Compound, Space group, Theory, Result
3R-gallium monoselenide, -, r2SCAN+D4, "volume of the unit cell (hexagonal axes, Z = 6) 297.3 Å³; volume per atom 24.77 Å³"
F1 O4 V2, Pmmn, DFT-r2SCAN, cell volume 175.6 Å³; number of atoms in the cell 14
N4 Se1 Te1 Zr4, C2/m, DFT-PBEsol, cell volume 625.8 Å³; number of formula units Z 4
Br6 In2 Se1, I4/m, PET-OMat-S (machine-learned potential), unit cell volume (18 atoms) 598.5 Å³; volume per atom 33.25 Å³
As1 Ga4 N2 P1, P3m1, DFT (LDA), unit cell volume (8 atoms) 126.2 Å³
AgZn2GaSe4, I-4, DFT-r2SCAN, unit cell volume 380.2 Å³; number of atoms in the cell 16; volume per atom 23.76 Å³
cesium sodium bismuth iodide (Cs2NaBiI6), I4/mmm, DFT-r2SCAN, volume of the unit cell 946.4 Å³; number of atoms in the cell 20; volume per atom 47.32 Å³
Cu2SeS4, P21, r2SCAN+rVV10, cell volume 295.4 Å³; number of formula units Z 2; volume per atom 21.10 Å³